DFT results

We ran PBE on Zr2TiAl [Fm-3m] and found that its ρ is 5.36 g/cm^3, its energy above the convex hull of competing phases is 127 meV/atom, its E_coh per atom is 5.44 eV per atom and its electronic DOS g(EF) is 0.80 per eV per atom.
When Na4LiMg2AlF12 [P-1] is calculated with r2SCAN, the high-frequency dielectric constant is 1.90, the min. optical phonon freq. is 100 cm-1, the ω_max(Γ) with LO–TO splitting is 683 cm-1 and the Pekar factor 1/ε∞ − 1/ε_0 is 0.389.
When BaSrMo2O8 [I-4] is calculated with LDA (remark: doubtful), the me* is 2.06 m_0.
We ran LDA on Cr4AlPbC2 [P-6m2] (using the Cr4AlGeC2 cell parameters) and found that its computed VBM–CBM gap is 0.0 eV.
We ran HSE06 on Na5MgGeSb [P-6m2] and found that its computed VBM–CBM gap is 0.2 eV.
When MnCrTe2 [P-3m1] is calculated with r2SCAN+rVV10, the largest atomic magnetic moment is 4.32 Bohr magnetons, the μ_0M_s is 0.00 T, the spin polarization ratio at the Fermi energy (absolute value) is 0.0 % and the energy advantage of parallel spin alignment over the best alternative arrangement is -29 meV per magnetic atom.
When elpasolite Cs2LiYCl6 [Fm-3m] is calculated with time-dependent LDA, the position of the main maximum of −Im(1/ε) in TD-DFT is 21.1 eV.
When SnGe3Si2N8 [Pm] (+6.75% shear strain between [001] and [010]) is calculated with r2SCAN+rVV10 (remark: doubtful), the directionally averaged hole effective mass (harmonic mean) is 1.884 m_0.
When CrTaO4 [I41md] is calculated with PBE, the magnetic moment is 0.0 μB/atom.
We ran r2SCAN with independent particles and HSE06's gap, at long wavelengths on CaLu2O4 [Fd-3m] (gap: HSE06, wavelength: 589, thickness: 500) and found that its static refractive index in the independent-particle approximation is 1.86 and its Δn(ω→0) in the IPA is 0.000.
We ran rSCAN on Ti2TaNbRu4 [P4/mmm] (remark: doubtful: it includes the strain energy of another functional's geometry) and found that its formation energy from the elements is -0.6 eV per atom.
When V3HfCN3 [P4mm] is calculated with GFN1-xTB (tight binding) (remark: without LO-TO splitting), the maximum zone-center phonon frequency (no LO-TO splitting) is 653 cm-1.